GGA-PBE gives U5Ge3Si (space group P63/mcm) a magnetic moment of 0.00 μB/formula unit.
r²SCAN gives TaCu7P4 (space group P-43m) a net moment per formula unit of 0.00 μB.
HSE gives stannite-type CuZn2InSe4 a total magnetization of 0.00 μB per formula unit.
r²SCAN gives Cs3Ti2O2Br7 (space group Cmcm) a magnetic moment per formula unit of 0.00 μB.
r²SCAN predicts that Ba4IrGa (space group C2/c) has a total spin moment of 0.03 μB per formula unit.
r²SCAN predicts that MoMn2AlB4 (space group Pmmm) (remark: another spin order may be lower) has a total spin moment per formula unit of 3.67 μB.
HSE predicts that Mg3WN4 (space group I-42m) has a total spin moment per formula unit of 0.00 μB.
r²SCAN predicts that RaVS3 (space group Cmc21) has a net magnetic moment of 1.0 μB per formula unit.
r2SCAN+rVV10 predicts that CaLa2S4 (space group I-42d) has a magnetic moment of 0.00 μB per formula unit.
r2SCAN+rVV10 gives NaTlCl2 (space group R-3m) a magnetic moment per formula unit of 0.00 μB.
r²SCAN predicts that Fe5Zn (space group P4/mmm) has a total magnetization of 13.17 μB per formula unit.
HSEsol predicts that MgCdSn2P4 (space group I-4) has a net magnetic moment of 0.00 μB per formula unit.